At the r²SCAN+rVV10 level, KNa2At3 (I4/mmm) shows an energy above hull of 22 meV/atom, a density of 5.01 g/cm³ and a formation energy with spin-orbit coupling of -1.201 eV/atom.
According to r2SCAN, LaGd3V4O16 (C222) has an energy above hull of 5 meV/atom, a cohesive energy of 6.59 eV/atom and a density of 5.25 g/cm³.
According to r²SCAN+rVV10, K2Yb2BiAs (P4mm) has an energy above hull of 93 meV/atom, a cohesive energy of 2.87 eV/atom, a density of 5.52 g/cm³ and a formation energy with spin-orbit coupling of -0.855 eV/atom.
According to r²SCAN+rVV10, C9H6BrNO (C2/c) has an energy above hull of 292 meV/atom, a cohesive energy of 5.23 eV/atom and a density of 1.97 g/cm³.
At the r²SCAN+rVV10 level, AsO2 (Pc) shows an energy above hull of 50 meV/atom, a cohesive energy of 4.15 eV/atom and a density of 4.27 g/cm³.
At the r²SCAN+U level, KLuFeO3 (Cmcm) shows an energy above hull of 162 meV/atom and a density of 5.33 g/cm³.
According to r2SCAN, KNp4O12 (Im-3m) has an energy above hull of 67 meV/atom, a cohesive energy of 6.03 eV/atom, a density of 6.87 g/cm³ and a formation energy with spin-orbit coupling of -3.015 eV/atom.
According to r²SCAN+U, Ba2CeNbO6 (C2/m) has an energy above hull of 0.0 meV/atom and a density of 6.27 g/cm³.
At the r²SCAN+rVV10 level, C8H14N2O2 (P-1) shows an energy above hull of 198 meV/atom, a cohesive energy of 4.43 eV/atom and a density of 1.37 g/cm³.
At the r²SCAN+rVV10 level, AmBrCl2 (Pm) shows an energy above hull of 5 meV/atom, a cohesive energy of 3.89 eV/atom, a density of 6.27 g/cm³ and a formation energy with spin-orbit coupling of -2.233 eV/atom.
According to r²SCAN+rVV10, AuScSe2 (R-3m) has an energy above hull of 106 meV/atom, a cohesive energy of 4.51 eV/atom, a density of 6.49 g/cm³ and a formation energy with spin-orbit coupling of -1.134 eV/atom.
At the r2SCAN level, TlHgVO5 (C2/c) shows an energy above hull of 37 meV/atom, a cohesive energy of 4.10 eV/atom, a density of 7.52 g/cm³ and a formation energy with spin-orbit coupling of -1.402 eV/atom.